formula & symmetry & functional & result \\
\hline
SnPbGeTe3 & Cc, #9 & SevenNet-l3i5 (machine-learned potential) & cell volume V (Z = 4) 779.6 Å³ \\
TaNi5Al4 & P4/mmm, #123 & r²SCAN & conventional cell volume 122.2 Å³; number of formula units Z 1; volume per atom 12.22 Å³ \\
MgV3O6 & R3 & r2SCAN+rVV10 & unit cell volume (hexagonal axes, 30 atoms) 293.7 Å³ \\
AgTaMo2S6 & Cmc21, #36 & r2SCAN+rVV10 & cell volume V (40 atoms) 778.8 Å³ \\